Simulation summary

DFT-PBE gives K2TaVO6 (space group P4mm, No. 99) a unit cell volume (10 atoms) of 149.3 Å³. r²SCAN+rVV10 predicts that Ce(HPO3)2 (space group P-3m1, No. 164) has a unit cell volume (Z = 1) of 148.4 Å³ and a volume per atom of 13.49 Å³. DFT-r2SCAN gives Au6SnGe3Si6P12 (space group R3m, No. 160) a unit cell volume (hexagonal axes, 84 atoms) of 1593 Å³ and a volume per atom of 18.97 Å³. DFT-HSE06 predicts that KAlTe2 (space group Immm, No. 71) has a unit cell volume (Z = 4) of 650.2 Å³.